Calculated properties

According to r²SCAN+rVV10 shifted to the HSE06 gap, ZnAl₂Te₃Se (space group P1) has a refractive index n at 42° from [010] (λ = 589 nm) of 2.85, a n(589 nm) at 33° from the a axis of 2.87 and a refractive index n for 589 nm light polarised at 52° to the c axis of 2.91.

At the r²SCAN+U shifted to the HSE06 gap level, NiTeO₄ (space group Imma) shows an index of refraction along a at a wavelength of 589 nm of 1.88, a n (E ∥ b, λ = 589 nm) of 1.98 and a c-axis refractive index at 589 nm of 2.00.